Calculated properties

Calculations on Cu2NiF5 (Cmcm) with r2SCAN+U yield a formation energy relative to the convex hull of 130 meV per atom, a DOS(EF) of 0.32 per eV per atom, an unrenormalized Sommerfeld coefficient γ0 of 6.16 mJ/(mol K²) and a theoretical density of 4.55 g cm⁻³.
With r²SCAN, we obtain for hexagonal FeNi (P63/mmc) a formation energy relative to the convex hull of 116 meV per atom, a cohesive energy (E_coh) of 4.65 eV per atom, a DOS(EF) of 0.93 per eV per atom, an unrenormalized Sommerfeld coefficient γ0 of 4.38 mJ/(mol K²) and a theoretical density of 8.48 g cm⁻³. When FeNi (tetrataenite, P4/mmm) is measured, the density is 8.275 g/cm³ (calculated from cell).
Calculations on tetragonal La2ScPt3Sn4 (P-4m2) with r²SCAN yield a formation energy relative to the convex hull of 94 meV per atom, a cohesive energy (E_coh) of 5.16 eV per atom, a DOS(EF) of 0.39 per eV per atom, an unrenormalized Sommerfeld coefficient γ0 of 9.3 mJ/(mol K²), a theoretical density of 9.75 g cm⁻³ and an energy of formation including the spin-orbit interaction of -0.952 eV per atom.
With r2SCAN+rVV10, we obtain for orthorhombic Cs2MnTe3 (Cmcm) a formation energy relative to the convex hull of 85 meV per atom, a cohesive energy (E_coh) of 2.98 eV per atom, a DOS(EF) of 0.50 per eV per atom, an unrenormalized Sommerfeld coefficient γ0 of 7.08 mJ/(mol K²), a theoretical density of 4.77 g cm⁻³ and an energy of formation including the spin-orbit interaction of -0.893 eV per atom.
Calculations on orthorhombic BaSbI (Cmcm) with r2SCAN+rVV10 yield a formation energy relative to the convex hull of 73 meV per atom, a cohesive energy (E_coh) of 3.62 eV per atom, a DOS(EF) of 0.13 per eV per atom, an unrenormalized Sommerfeld coefficient γ0 of 0.90 mJ/(mol K²), a theoretical density of 5.25 g cm⁻³ and an energy of formation including the spin-orbit interaction of -1.456 eV per atom.
With r²SCAN, we obtain for cubic ZrRuRhIn (F-43m) a formation energy relative to the convex hull of 0.0 meV per atom, a cohesive energy (E_coh) of 5.67 eV per atom, a DOS(EF) of 0.09 per eV per atom, an unrenormalized Sommerfeld coefficient γ0 of 0.88 mJ/(mol K²) and a theoretical density of 10.15 g cm⁻³.
With r²SCAN, we obtain for hexagonal SrPd5 (P6/mmm) a formation energy relative to the convex hull of 0.0 meV per atom, a cohesive energy (E_coh) of 4.10 eV per atom, a DOS(EF) of 0.87 per eV per atom, an unrenormalized Sommerfeld coefficient γ0 of 12.24 mJ/(mol K²) and a theoretical density of 9.24 g cm⁻³. Experiment gives SrPd5 (P6/mmm) a density of 9.266 g/cm³ (Cu5Ca type).
With r²SCAN, we obtain for rhombohedral Ag6TeF12 (R-3) a formation energy relative to the convex hull of 73 meV per atom, a cohesive energy (E_coh) of 3.05 eV per atom, a DOS(EF) of 0.38 per eV per atom, an unrenormalized Sommerfeld coefficient γ0 of 17.3 mJ/(mol K²), a theoretical density of 5.65 g cm⁻³ and an energy of formation including the spin-orbit interaction of -1.460 eV per atom.
With r²SCAN, we obtain for tetragonal RuRh4Pt4 (I4/mmm) a formation energy relative to the convex hull of 8 meV per atom, a cohesive energy (E_coh) of 5.67 eV per atom, a DOS(EF) of 1.38 per eV per atom, an unrenormalized Sommerfeld coefficient γ0 of 29.34 mJ/(mol K²), a theoretical density of 16.55 g cm⁻³ and an energy of formation including the spin-orbit interaction of -0.027 eV per atom.
Calculations on hexagonal LaCu2Ga3 (P6/mmm) with r²SCAN yield a formation energy relative to the convex hull of 46 meV per atom, a cohesive energy (E_coh) of 3.84 eV per atom, a DOS(EF) of 0.29 per eV per atom, an unrenormalized Sommerfeld coefficient γ0 of 4.08 mJ/(mol K²) and a theoretical density of 7.61 g cm⁻³.
With r²SCAN, we obtain for monoclinic Mg3Zn2Ga4 (C2/m) a formation energy relative to the convex hull of 35 meV per atom, a cohesive energy (E_coh) of 2.28 eV per atom, a DOS(EF) of 0.25 per eV per atom, an unrenormalized Sommerfeld coefficient γ0 of 5.40 mJ/(mol K²) and a theoretical density of 4.97 g cm⁻³.
Calculations on orthorhombic SrCuGe (Imm2) with r²SCAN yield a formation energy relative to the convex hull of 70 meV per atom, a cohesive energy (E_coh) of 3.60 eV per atom, a DOS(EF) of 0.31 per eV per atom, an unrenormalized Sommerfeld coefficient γ0 of 2.19 mJ/(mol K²) and a theoretical density of 5.69 g cm⁻³.
With r2SCAN+rVV10, we obtain for rhombohedral Tl4MnSc3Se8 (R-3m) a formation energy relative to the convex hull of 17 meV per atom, a cohesive energy (E_coh) of 4.19 eV per atom, a DOS(EF) of 0.20 per eV per atom, an unrenormalized Sommerfeld coefficient γ0 of 7.5 mJ/(mol K²), a theoretical density of 6.78 g cm⁻³ and an energy of formation including the spin-orbit interaction of -1.210 eV per atom.
Calculations on trigonal Zr3MoRh2 (P-3m1) with r²SCAN yield a formation energy relative to the convex hull of 13 meV per atom, a cohesive energy (E_coh) of 6.20 eV per atom, a DOS(EF) of 0.56 per eV per atom, an unrenormalized Sommerfeld coefficient γ0 of 7.92 mJ/(mol K²) and a theoretical density of 8.95 g cm⁻³.
With r²SCAN, we obtain for trigonal Ta2Nb (P-3m1) a formation energy relative to the convex hull of 0.0 meV per atom, a cohesive energy (E_coh) of 7.46 eV per atom, a DOS(EF) of 1.19 per eV per atom, an unrenormalized Sommerfeld coefficient γ0 of 8.43 mJ/(mol K²), a theoretical density of 13.95 g cm⁻³ and an energy of formation including the spin-orbit interaction of -0.010 eV per atom.
With r2SCAN+U, we obtain for orthorhombic MgNiRhO4 (Imma) a formation energy relative to the convex hull of 50 meV per atom, a DOS(EF) of 0.42 per eV per atom, an unrenormalized Sommerfeld coefficient γ0 of 6.93 mJ/(mol K²) and a theoretical density of 5.52 g cm⁻³.
Calculations on rhombohedral Nb3Fe8Al (R3m) with r²SCAN yield a formation energy relative to the convex hull of 29 meV per atom, a cohesive energy (E_coh) of 5.10 eV per atom, a DOS(EF) of 0.74 per eV per atom, an unrenormalized Sommerfeld coefficient γ0 of 20.9 mJ/(mol K²) and a theoretical density of 7.82 g cm⁻³.
With r²SCAN, we obtain for orthorhombic V5Sb (Cmmm) a formation energy relative to the convex hull of 83 meV per atom, a cohesive energy (E_coh) of 4.42 eV per atom, a DOS(EF) of 0.73 per eV per atom, an unrenormalized Sommerfeld coefficient γ0 of 10.32 mJ/(mol K²), a theoretical density of 7.19 g cm⁻³ and an energy of formation including the spin-orbit interaction of -0.101 eV per atom.
With r²SCAN, we obtain for orthorhombic HfZr12Bi3 (Pmmm) a formation energy relative to the convex hull of 41 meV per atom, a cohesive energy (E_coh) of 5.30 eV per atom, a DOS(EF) of 1.21 per eV per atom, an unrenormalized Sommerfeld coefficient γ0 of 45.8 mJ/(mol K²), a theoretical density of 8.54 g cm⁻³ and an energy of formation including the spin-orbit interaction of -0.185 eV per atom.
With r²SCAN, we obtain for monoclinic Sc2Mo4Co3C3 (C2/c) a formation energy relative to the convex hull of 87 meV per atom, a cohesive energy (E_coh) of 5.85 eV per atom, a DOS(EF) of 0.41 per eV per atom, an unrenormalized Sommerfeld coefficient γ0 of 11.5 mJ/(mol K²) and a theoretical density of 7.26 g cm⁻³.
With r²SCAN, we obtain for trigonal CaEuZn2Ge2 (P-3m1) a formation energy relative to the convex hull of 1 meV per atom, a cohesive energy (E_coh) of 3.14 eV per atom, a DOS(EF) of 0.26 per eV per atom, an unrenormalized Sommerfeld coefficient γ0 of 3.60 mJ/(mol K²) and a theoretical density of 5.84 g cm⁻³.
Calculations on hexagonal Hf4ZnGaN2 (P-6m2) with r²SCAN yield a formation energy relative to the convex hull of 77 meV per atom, a cohesive energy (E_coh) of 6.05 eV per atom, a DOS(EF) of 0.28 per eV per atom, an unrenormalized Sommerfeld coefficient γ0 of 5.36 mJ/(mol K²), a theoretical density of 11.8 g cm⁻³ and an energy of formation including the spin-orbit interaction of -1.132 eV per atom.
Calculations on HfTiAs2 (R3m) with r²SCAN yield a formation energy relative to the convex hull of 66 meV per atom, a cohesive energy (E_coh) of 5.24 eV per atom, a DOS(EF) of 0.21 per eV per atom, an unrenormalized Sommerfeld coefficient γ0 of 2.00 mJ/(mol K²), a theoretical density of 8.38 g cm⁻³ and an energy of formation including the spin-orbit interaction of -1.040 eV per atom.
Calculations on cubic CaZn2 (Fd-3m) with r²SCAN yield a formation energy relative to the convex hull of 41 meV per atom, a cohesive energy (E_coh) of 1.95 eV per atom, a DOS(EF) of 0.51 per eV per atom, an unrenormalized Sommerfeld coefficient γ0 of 3.60 mJ/(mol K²) and a theoretical density of 4.82 g cm⁻³.